DFT results

With r2SCAN shifted to the HSE06 gap, we obtain for Cr$_4$InNiS$_8$ (space group F$\bar{4}$3m, no. 216) a direct absorption at 589 nm of 39 per μm and an efficiency of an ideal solar cell 0.5 μm thick by direct absorption of 28.7 %.
Calculations on Cr$_4$CuGaS$_8$ (space group F$\bar{4}$3m, no. 216) with r2SCAN shifted to the HSE06 gap yield a direct absorption at 589 nm of 1.9 per μm and an efficiency of an ideal solar cell 0.5 μm thick by direct absorption of 24.1 %.
With r2SCAN+U+rVV10 shifted to the HSE06 gap, we obtain for Cl$_6$Cs$_2$HgMn (space group Fm$\bar{3}$m, no. 225) a direct absorption at 589 nm of 0.13 per μm and an efficiency of an ideal solar cell 0.5 μm thick by direct absorption of 6.5 %.
With r2SCAN+U shifted to the HSE06 gap, we obtain for spinel cobalt rhodite a direct absorption at 589 nm of 0.00 per μm and an efficiency of an ideal solar cell 0.5 μm thick by direct absorption of 7.9 %.